Simulation summary

crystal & space group & theory & remark & result \\
\hline
Zr-Tl compound ZrTl$_3$ & Pm$\bar{3}$m & r²SCAN & - & unit-cell volume (Z = 1) 97.44 Å³; volume per atom 24.36 Å³ \\
tin tungsten selenide (SnW$_2$Se$_8$) & P$\bar{3}$m1 & r²SCAN+D3(BJ) & - & unit-cell volume (Z = 1) 322.9 Å³; volume per atom 29.35 Å³ \\
Ge1 Ni3 Ru1 Si1 & Pm & PET-OMat-S (machine-learned potential) & - & unit-cell volume 146.2 Å³; number of atoms in the cell 12 \\
hafnium manganese germanide (HfMnGe) & P$\bar{6}$2m & r²SCAN & - & unit-cell volume 148.9 Å³; number of formula units Z 3; volume per atom 16.54 Å³ \\
sodium chromium oxide (Na$_2$Cr$_9$O$_{19}$) & C2/m & PBE+U & - & unit-cell volume (Z = 2) 679.2 Å³ \\
Hf-Ti-Ru-Co compound HfTiRuCo & P4mm & PBEsol & - & unit-cell volume 58.24 Å³; number of atoms in the cell 4 \\
indium(I) bromide & Cmcm & AM05 & - & unit-cell volume (Z = 4) 253.2 Å³ \\
TiTa3Cu2 & P4mm & r²SCAN & - & unit-cell volume 94.44 Å³; number of atoms in the cell 6 \\
Mg-Zn-Al compound Mg$_2$ZnAl & P1 & MACE-MPA-0 (machine-learned potential) & - & unit-cell volume (Z = 4) 304.6 Å³ \\
silicon & C2/m & HSE06 & - & unit-cell volume (16 atoms) 334.4 Å³ \\
rock-salt magnesium sulfide & - & PBE & - & unit-cell volume 143.0 Å³; number of atoms in the cell 8 \\
sodium vanadium nitride (NaVN$_2$) & Fd$\bar{3}$m & r²SCAN & - & unit-cell volume 547.5 Å³; number of formula units Z 8 \\
Fe-Tc-In compound Fe$_2$TcIn & Cmcm & r²SCAN & - & unit-cell volume 504.0 Å³; number of formula units Z 8 \\
LaAu2Zn2 & I4/mmm & PBEsol & - & unit-cell volume (Z = 2) 202.6 Å³; volume per atom 20.26 Å³ \\
H1 I1 O1 Sr1 & P6$_3$mc & PBEsol & - & unit-cell volume 175.0 Å³; number of atoms in the cell 8 \\
LiCuMnSe2 & P3m1 & r²SCAN & - & unit-cell volume (5 atoms) 94.85 Å³ \\
Sr3Ca3Pt3AgAu2 & C2 & r²SCAN+D3(BJ) & - & unit-cell volume (24 atoms) 610.8 Å³ \\
NaSrPd4Si4 & P4/mmm & r²SCAN & - & unit-cell volume 177.5 Å³; number of formula units Z 1; volume per atom 17.75 Å³ \\
Ti-Fe-Ni-Al compound TiFeNiAl & F$\bar{4}$3m & OFR2 & - & unit-cell volume (Z = 4) 195.9 Å³ \\
Ge1 O8 Zr3 & Amm2 & MACE-MPA-0+D3(BJ) (machine-learned potential) & - & unit-cell volume (Z = 2) 269.8 Å³; volume per atom 11.24 Å³ \\
lead tetrafluoride & C2/c & r²SCAN+D3(BJ) & doubtful: two programs disagree under rVV10 & unit-cell volume (20 atoms) 242.6 Å³ \\
Bi1 In2 Sb1 & I$\bar{4}$2d & PBEsol & - & unit-cell volume 579.8 Å³; number of formula units Z 4 \\
Pd-Ni-Sn compound PdNiSn$_2$ & Pmn2$_1$ & PET-OMat-S (machine-learned potential) & - & unit-cell volume (8 atoms) 147.9 Å³ \\
hafnium zirconium sulfide (Hf$_2$ZrS$_6$) & P$\bar{3}$m1 & PBE+D3(BJ) & - & unit-cell volume 194.9 Å³; number of formula units Z 1 \\
Ta-Mo-Co compound Ta$_2$MoCo$_9$ & R3m & r²SCAN & - & unit-cell volume (hexagonal axes) 414.1 Å³; number of formula units Z 3; volume per atom 11.50 Å³ \\
Ca-La-Au compound Ca$_3$LaAu$_2$ & Pmc2$_1$ & r²SCAN & - & unit-cell volume (12 atoms) 363.0 Å³ \\
iridium disulfide & Pnma & PBE & - & unit-cell volume 410.6 Å³; number of atoms in the cell 24 \\
Br1 N3 Sb12 Zr20 & P$\bar{3}$1m & r²SCAN & - & unit-cell volume 738.4 Å³; number of formula units Z 1 \\
magnesium nitride & R$\bar{3}$c & r²SCAN & - & unit-cell volume (hexagonal axes) 358.7 Å³; number of atoms in the cell 30; volume per atom 11.96 Å³ \\
lithium hafnium nitride (Li$_2$HfN$_2$) & P$\bar{3}$m1 & r²SCAN & - & unit-cell volume 49.45 Å³; number of atoms in the cell 5; volume per atom 9.890 Å³ \\
Ru2Ni & P-3m1 & r²SCAN & - & unit-cell volume 38.20 Å³; number of atoms in the cell 3 \\
Er-Mg-Ni compound ErMgNi & P$\bar{6}$2m & r²SCAN & - & unit-cell volume (Z = 3) 174.1 Å³ \\